Simulation summary

compound  space group  system  theory  result
TaMo11Ir4  P1  middle pair  r2SCAN+rVV10  DOS near EF (about ±0.4 eV) 0.964 states/eV per atom
MoO3  Pna21  interstitial lithium (Li_i)  r2SCAN with HSE06 band edges  ε(+1/0) − Ev 3.06 eV; Ec − ε(+1/0) 0.02 eV
LaPdPtGa  P-6m2  -  DFT (r2SCAN)  11 component of the elastic stiffness tensor in Voigt notation 173 GPa; 12 component of the elastic stiffness tensor in Voigt notation 97.1 GPa; 13 component of the elastic stiffness tensor in Voigt notation 71.2 GPa; 33 component of the elastic stiffness tensor in Voigt notation 125 GPa; 44 component of the elastic stiffness tensor in Voigt notation 29.2 GPa
Ba2CaAg3Bi4  P-4m2  -  r2SCAN+rVV10  formation energy -0.65 eV per atom
Ru2CuAl6  C2/m  +2.4% strain applied along the [100] axis  DFT (PBEsol)  volume 14.0 A^3/atom
Sr2NpO4  Pbam  -  r2SCAN+U  6d orbital population per Np atom (occupied states) 1.5; occupied Np 6d band centre relative to the VBM -3.77 eV; 5f orbital population per Np atom (occupied states) 3.8; occupied Np 5f band centre relative to the VBM -0.93 eV; 2p orbital population per O atom (occupied states) 5.0; occupied O 2p band centre relative to the VBM -3.03 eV
Pt3Co5Pd2  P3m1  at the lattice parameters of Fe3Co5Pd2  DFT (PBEsol)  DOS near EF (about ±0.2 eV) 0.910 states/eV per atom; near-EF spin polarization -56.97 %; highest spin moment of any atom 1.911 μ_B
BaAg5Sn2  Immm  -  DFT (r2SCAN)  width of the photon-energy range with hyperbolic dispersion 0.00 eV; absorptive part ε2 of the interband dielectric function averaged from 800 to 2500 nm 25